Q: What does self-consistent phonons (a learned potential corrected by r²SCAN, on DFT's structure as the potential relaxed it when warm) give for MgAl<sub>2</sub>SnAs<sub>4</sub> (space group I-4, no. 82) (temperature: 300)?
A: The minimum static SCPH frequency in the supercell at 300 K with a machine-learned potential corrected to r2SCAN is 42 cm⁻¹, the lowest cell-doubling ω<sub>static</sub> (SCPH, 300 K, r2SCAN-corrected MLP) is 56 cm⁻¹, the static-limit frequency of the softest q = 0 optical phonon at 300 K from SCPH with a machine-learned force field corrected to r²SCAN is 80 cm⁻¹, the lowest optical ω<sub>static</sub>(Γ), if polar (SCPH, 300 K, r2SCAN-corrected MLP) is 80 cm⁻¹, the degree of anharmonicity at 300 K (SCPH, machine-learned potential corrected to r2SCAN) is 0.19 and the SCPH volume V at T = 300 K with an interatomic potential corrected to the r2SCAN level is 25.20 Å^3/atom.

Task: estimate the self-consistent phonons (a learned potential corrected by r²SCAN+rVV10, on DFT's structure as the potential relaxed it when warm) result for Hf<sub>3</sub>PdPt<sub>2</sub>Sn<sub>3</sub> (space group P3m1, no. 156) (temperature: 300).
Answer: minimum static SCPH frequency in the supercell at 300 K with a machine-learned potential corrected to r2SCAN 32 cm⁻¹, lowest cell-doubling ω<sub>static</sub> (SCPH, 300 K, r2SCAN-corrected MLP) 32 cm⁻¹, static-limit frequency of the softest q = 0 optical phonon at 300 K from SCPH with a machine-learned force field corrected to r²SCAN 63 cm⁻¹, lowest optical ω<sub>static</sub>(Γ), if polar (SCPH, 300 K, r2SCAN-corrected MLP) 63 cm⁻¹, lattice anharmonicity σ at 300 K calculated by SCPH with an r2SCAN+rVV10-corrected machine-learning force field 0.14 and SCPH volume V at T = 300 K with an interatomic potential corrected to the r2SCAN level 21.14 Å^3/atom